Simulation summary

When potassium technetium phosphide (K<sub>6</sub>TcP<sub>4</sub>) in P6<sub>3</sub>mc is calculated with HSE06 hybrid DFT, the calculated spin-resolved band gap (one channel) is 1.31 eV.

We ran r2SCAN+rVV10 on thallium lanthanum yttrium sulfide (Tl<sub>4</sub>La<sub>3</sub>YS<sub>8</sub>) in R-3m and found that its heat of formation is -1.73 eV atom⁻¹.

We ran PET-MAD-S 1.6 (machine-learned potential) on the Sr-Ag-In compound Sr<sub>2</sub>Ag<sub>2</sub>In in C2/c and found that its bulk modulus B is 36 GPa.

When the Ba-Mg-Zn compound BaMgZn<sub>2</sub> in R3m (-1% axial strain in the [0001] direction) is calculated with PET-OMat-S (machine-learned potential), the cell volume per atom is 28.0 Å^3/atom.

When UP2S7 in Fddd is calculated with r2SCAN+rVV10, the spontaneous magnetization is 0.091 T.

When the Ru-Cd-Al compound Ru<sub>3</sub>CdAl<sub>4</sub> in Pmmm is calculated with WC, the D(E) averaged from about 0.2 eV below to about 0.2 eV above E<sub>F</sub> is 0.315 states/eV per atom.

When AgCuSiTe<sub>4</sub>Zn in I-4 is calculated with r2SCAN+rVV10, the bulk/shear modulus ratio is 2.57, the P-wave velocity V<sub>P</sub> is 3.79 km/s, the v<sub>t</sub> is 1.92 km/s, the mean sound speed is 2.15 km/s, the θ<sub>D</sub> is 211 K and the minimum lattice thermal conductivity is 0.46 W/(m K).

We ran r2SCAN meta-GGA on rhodium copper germanide (Rh<sub>2</sub>CuGe) in P4/mmm and found that its cell volume per atom is 13.1 Å^3/atom.

When cobalt zirconium silicide (Co<sub>6</sub>ZrSi<sub>4</sub>) in P-6m2 is calculated with GFN1-xTB (tight binding), the minimum optical phonon frequency ω<sub>min</sub> at the Γ point (imaginary modes negative) is 109.8 cm-1.

We ran the Boltzmann equation for a metal (r2SCAN, scaled by Ziman's formula, with PBEsol's spin-orbit correction) on the Li-Sc-Pt compound LiSc<sub>2</sub>Pt<sub>2</sub> in Immm and found that its electrical resistivity due to phonon scattering at 77 K in the Ziman approximation, using r2SCAN with any correction for spin-orbit interaction is 5.16 μΩ-cm.

When gallium aluminum sulfide (GaAlS<sub>3</sub>) in Cc (+1.5% axial strain in the [001] direction) is calculated with r2SCAN meta-GGA (remark: without LO-TO splitting), the ω<sub>max</sub>(Γ) is 501 cm-1.

We ran r2SCAN meta-GGA on the Ta-Mn-Al compound TaMn<sub>2</sub>Al<sub>5</sub> in I4/mmm and found that its net magnetization is 0.63 μB/atom.

When magnesium tantalum nitride (Mg<sub>2</sub>TaN<sub>3</sub>) in Cmc2<sub>1</sub> is calculated with r2SCAN, for one domain at 0 K, the absolute c-axis piezoelectric strain coefficient d<sub>33</sub> is 24.5 pC/N.

When tantalum-site titanium in ordered LiTa<sub>0.5</sub>Nb<sub>0.5</sub>O<sub>3</sub> in R3 is calculated with HSE06 hybrid DFT (remark: further charges may be stable), the ε(2+/3+) − E<sub>v</sub> is 1.24 eV, the E<sub>c</sub> − ε(2+/3+) is 3.91 eV, the ε(−/2+) − E<sub>v</sub> is 1.32 eV and the E<sub>c</sub> − ε(−/2+) is 3.83 eV.

When the (100) face of Ta-Al compound TaAl in I4<sub>1</sub>/amd (film thickness 9.8 Å) is calculated with HSE06 hybrid DFT, the D(E) averaged from about 0.2 eV below to about 0.2 eV above E<sub>F</sub> is 0.533 states/eV per atom.

We ran r2SCAN meta-GGA on C<sub>2</sub>NaO<sub>6</sub>Yb in Pmc2<sub>1</sub> and found that its E(VB) − E(VB−1) in the spin channel of the valence-band maximum is 0.00 eV.

We ran MACE-MPA-0 (machine-learned potential) on Al<sub>4</sub>As<sub>5</sub>BiIn<sub>2</sub> in P3m1 (-2.25% biaxial strain parallel to (0001), zero out-of-plane strain) and found that its strain energy per atom is 12.19 meV/atom and its mean in-plane normal stress in the tension-positive convention is -3.424 GPa.

We ran r2SCAN with HSE06 band edges on oxygen-site nitrogen in vanadium tungsten oxide (V<sub>2</sub>WO<sub>8</sub>) in Cm (2a site (0.9, 0, 0.11), most favorable growth conditions for the defect) and found that its defect formation energy with E<sub>F</sub> halfway between the VBM and CBM is 4.09 eV.

When sodium niobium sulfide (NaNbS<sub>2</sub>) in P6<sub>3</sub>/mmc is calculated with r2SCAN meta-GGA, the root-mean-square displacement of sodium along the c axis at 298 K is 0.096 Å, the u<sub>rms</sub>,⊥c(Na, 298 K) is 0.112 Å, the root-mean-square displacement of niobium along the c axis at 298 K is 0.063 Å, the u<sub>rms</sub>,⊥c(Nb, 298 K) is 0.061 Å, the root-mean-square displacement of sulfur along the c axis at 298 K is 0.071 Å and the u<sub>rms</sub>,⊥c(S, 298 K) is 0.073 Å.

When Ag2ZnBi in P4/mmm is calculated with r2SCAN meta-GGA, the silver 4d occupation number per atom is 9.9, the normalized first moment of the occupied Ag 4d projected density of states about E<sub>F</sub> is -5.17 eV, the zinc 3d occupation number per atom is 10, the normalized first moment of the occupied Zn 3d projected density of states about E<sub>F</sub> is -7.79 eV, the bismuth 6s occupation number per atom is 1.9 and the normalized first moment of the occupied Bi 6s projected density of states about E<sub>F</sub> is -11.01 eV.

When Cs2Pt3S4 in Fmmm is calculated with r2SCAN+rVV10, the r.m.s. amplitude of vibration of sulfur parallel to the a axis at 298 K is 0.128 Å, the rms vibrational amplitude of S in the b direction at 298 K is 0.113 Å and the root-mean-square displacement of sulfur along the c axis at 298 K is 0.146 Å.

When CaTiO<sub>3</sub>(001) (orthorhombic perovskite type) with a Pt(111) overlayer is calculated with r2SCAN+rVV10 (remark: this method failed a lab check: a work of adhesion's change between two substrates), the work of separation is 1.21 J m⁻², the work of adhesion (limited to the metal's work of cohesion) is 1.21 J m⁻² and the equilibrium contact angle is 115 deg.

We ran r2SCAN meta-GGA on the Mn-Fe-Al compound MnFe<sub>2</sub>Al<sub>2</sub> in I4mm and found that its net magnetization is 1.57 μB/atom.

We ran r2SCAN meta-GGA on Mo₂EuTlO₈ in P4/nnc, no. 126 and found that its CBM effective mass is 5.40 m_0.

When arsenic-site oxygen in AlAsSeZn in R3m is calculated with HSE06 hybrid DFT, the ε(−/+) − E<sub>v</sub> is 1.63 eV and the E<sub>c</sub> − ε(−/+) is 0.78 eV.

When SrPd3AuIn in P-6m2 is calculated with r2SCAN meta-GGA, the EFG V<sub>zz</sub> (Sr) is 2.67 ×10²¹ V/m², the η<sub>Q</sub>(Sr) is 0.00, the magnitude of the Sr quadrupole coupling constant is 19.7 MHz, the Sr NQR frequency ν<sub>NQR</sub> (highest line) is 3.29 MHz and the EFG V<sub>zz</sub> (Pd) is -7.99 ×10²¹ V/m².

When scandium titanium tantalum nitride (Sc<sub>7</sub>Ti<sub>2</sub>TaN<sub>10</sub>) in P6<sub>3</sub>/mmc is calculated with r2SCAN meta-GGA, the minimum plasma energy over polarizations is 0.31 eV, the principal plasma energy ratio ħω_p,mid/ħω_p,max is 1, the fraction of incident solar radiation absorbed by a flat surface is 61 %, the daylight transmittance at a film thickness of 200 nm is 1 %, the −ε′/ε″ (555 nm) is 0.00 and the reflectance at 555 nm is 27 %.

We ran r2SCAN+rVV10 on CdCu<sub>2</sub>GeSe<sub>3</sub>Te in Cm and found that its heat of formation is -0.34 eV atom⁻¹.

We ran r2SCAN meta-GGA on RbK3(SO4)2 in P-3m1 and found that its EFG V<sub>zz</sub> (Rb) is -7.73 ×10²¹ V/m², its η<sub>Q</sub>(Rb) is 0.00, its magnitude of the Rb quadrupole coupling constant is 24.9 MHz, its Rb NQR frequency ν<sub>NQR</sub> (highest line) is 12.5 MHz, its EFG V<sub>zz</sub> (S) is -0.87 ×10²¹ V/m² and its η<sub>Q</sub>(S) is 0.00.

We ran r2SCAN meta-GGA on EuPd2 in Fd-3m and found that its shear elastic modulus is 39.0 GPa, its Young's modulus is 104 GPa, its Poisson's ratio σ is 0.33, its ρ<sub>calc</sub> is 10.4 g cm⁻³, its K is 103 GPa and its A<sub>U</sub> is 0.36.

When marcasite-type iron diselenide (temp. 600 K) is calculated with r2SCAN meta-GGA, the phonon frequency below which 50% of the heat is carried is 120 cm-1 and the phonon frequency below which 90% of the heat is carried is 202 cm-1.

We ran DFT-LDA on KNaPH in P3m1 and found that its hole effective mass (harmonic mean over directions) is 0.983 m_0.